GGA-PBEsol predicts that Co2Fe3Ni7 (C2, no. 5) has a unit cell volume of 253.9 Å³ and a number of atoms in the cell of 24.
r²SCAN predicts that LuO(OH) (P21/m) has a unit cell volume of 82.64 Å³ and a number of formula units Z of 2.
r²SCAN predicts that AuPd (I4_1/amd, no. 141) has a unit cell volume of 129.4 Å³ and a number of formula units Z of 4.
LAK gives BaSi2 (P21/m) a unit cell volume (Z = 4) of 392.6 Å³.
PET-OMat-S (machine-learned potential) predicts that β-Mg2O7P2 has a unit cell volume (Z = 2) of 242.4 Å³.
optB86b-vdW gives Li2O3Zr (Cmmm, no. 65) a unit cell volume (12 atoms) of 129.6 Å³.
r²SCAN predicts that Gd8H2N4O5 (R3m, no. 160) has a unit cell volume (hexagonal axes) of 840.2 Å³ and a number of atoms in the cell of 57.
MACE-MPA-0 (machine-learned potential) gives Ge2Si2VW (P4mm, no. 99) a unit cell volume (6 atoms) of 84.19 Å³.
PET-MAD-S 1.6 (machine-learned potential) predicts that Ag5Au (P4/mmm, no. 123) has a unit cell volume of 105.1 Å³ and a number of formula units Z of 1.
MACE-MPA-0 (machine-learned potential) gives Ag2HgPbS2Te2 (C2, no. 5) a unit cell volume of 491.1 Å³, a number of atoms in the cell of 16 and a volume per atom of 30.69 Å³.
GGA-PBEsol predicts that TiNbSi4 (Amm2) has a unit cell volume of 171.2 Å³ and a number of atoms in the cell of 12.
r²SCAN+rVV10 predicts that Br2Tl (Pnna, no. 52) has a unit cell volume (Z = 8) of 844.8 Å³.